[a dielectric-dependent hybrid with spin–orbit coupling] KTa0.5Nb0.5O3/KNbO3 interface, coherently strained to (001)-oriented SrTiO3 (remark: this method failed a lab check: barrier for electrons): electron barrier from the first layer into the second = -0.303 eV
[HSE06 with spin–orbit coupling] HgCdTe (Hg content 56.25%)/Zn0.5Mg0.5Se0.125Te0.875 interface, coherently strained to (001)-oriented Zn0.0625Mg0.9375Te: electron barrier from the first layer into the second = 1.282 eV, hole barrier from the first layer into the second = 0.593 eV, theoretical first layer's gap = 0.297 eV, theoretical second layer's gap = 2.172 eV
[HSE06 with spin–orbit coupling] CdTe/HgCdTe (Hg content 12.5%) interface, coherently strained to (001)-oriented CdTe: electron barrier from the first layer into the second = -0.184 eV, hole barrier from the first layer into the second = -0.0697 eV, theoretical first layer's gap = 1.27 eV, theoretical second layer's gap = 1.01 eV
[HSE06 with spin–orbit coupling] SiGe (Ge content 46.875%)/SiGe (Ge content 65.625%) interface, coherently strained to (001)-oriented Ge: electron barrier from the first layer into the second = 0.193 eV, hole barrier from the first layer into the second = -0.102 eV, theoretical first layer's gap = 0.646 eV, theoretical second layer's gap = 0.737 eV
[HSE06 with spin–orbit coupling] MgS/MgSe interface, coherently strained to (001)-oriented MgS0.75Te0.25: electron barrier from the first layer into the second = -0.169 eV, hole barrier from the first layer into the second = -0.613 eV, theoretical first layer's gap = 4.32 eV, theoretical second layer's gap = 3.53 eV
[HSE06 with spin–orbit coupling] MgSe/Zn0.375Cd0.625S0.4375Se0.5625 interface, coherently strained to (001)-oriented InP: electron barrier from the first layer into the second = -1.005 eV, hole barrier from the first layer into the second = -0.654 eV, theoretical first layer's gap = 3.524 eV, theoretical second layer's gap = 1.864 eV
[HSE06 with spin–orbit coupling] InP/In0.8125Al0.0625Ga0.125As interface, coherently strained to (001)-oriented InP: electron barrier from the first layer into the second = -0.366 eV, hole barrier from the first layer into the second = -0.496 eV, theoretical first layer's gap = 1.384 eV, theoretical second layer's gap = 0.522 eV
[HSE06 with spin–orbit coupling] SiGe (Ge content 75%)/Si interface, coherently strained to (001)-oriented Si: electron barrier from the first layer into the second = -0.272 eV, hole barrier from the first layer into the second = 0.786 eV, theoretical first layer's gap = 0.608 eV, theoretical second layer's gap = 1.12 eV